DFT results

Task: estimate the r²SCAN+D3(BJ) result for trigonal B2NP in P3m1, No. 156.
Answer: volume of the unit cell (Z = 3) 120.2 Å³

Q: What does PET-MAD-S 1.6 (machine-learned potential) give for cubic IrSi in P213, No. 198?
A: The volume of the unit cell (8 atoms) is 106.7 Å³ and the volume per atom is 13.34 Å³.

Q: What does r²SCAN+rVV10 give for tetragonal InTe in I4/mcm?
A: The volume of the unit cell (Z = 8) is 512.8 Å³.

Task: estimate the DFT (r2SCAN) result for MgZrFe4 in F-43m.
Answer: volume of the unit cell (24 atoms) 345.3 Å³